Computed values

CaCu(AsO4)(OH) (space group P212121) (at 300 K) was studied in DFT-r2SCAN, where its median free path (heat carriers) equals 20 nm, its median speed (heat carriers) equals 3.0 km/s and its median lifetime (heat carriers) equals 6.5 ps.

double perovskite RuLa2NaO6 (temperature: 600 K) was studied in DFT-r2SCAN, where its median free path (heat carriers) equals 18 nm, its median speed (heat carriers) equals 2.8 km/s and its median lifetime (heat carriers) equals 4.9 ps.

Within DFT-r2SCAN, KPrS2O8 (space group P-1, triclinic) (temperature: 300 K) is found to have a median free path (heat carriers) of 10 nm, a median speed (heat carriers) of 2.4 km/s and a median lifetime (heat carriers) of 3.5 ps.

HoScS3 (space group Pnma) (at 600 K) was studied in DFT-r2SCAN, where its median free path (heat carriers) equals 3.4 nm, its median speed (heat carriers) equals 2.0 km/s and its median lifetime (heat carriers) equals 2.2 ps.

Al2SrSb2O7 (space group R32, rhombohedral) (temperature: 600 K) was studied in DFT-r2SCAN, where its median free path (heat carriers) equals 12 nm, its median speed (heat carriers) equals 2.4 km/s and its median lifetime (heat carriers) equals 5.1 ps.

CsI2Br (space group Pnma) (at 300 K) was studied in r2SCAN+rVV10, where its median free path (heat carriers) equals 6.8 nm, its median speed (heat carriers) equals 1.1 km/s and its median lifetime (heat carriers) equals 5.7 ps.

Within DFT-r2SCAN, NaPrO2 (space group I41/amd) (at 600 K) is found to have a median free path (heat carriers) of 18 nm, a median speed (heat carriers) of 2.8 km/s and a median lifetime (heat carriers) of 4.9 ps.

CuAu-ordered Ga2AsP (temperature: 600 K) was studied in DFT-r2SCAN, where its median free path (heat carriers) equals 180 nm, its median speed (heat carriers) equals 2.9 km/s and its median lifetime (heat carriers) equals 47 ps.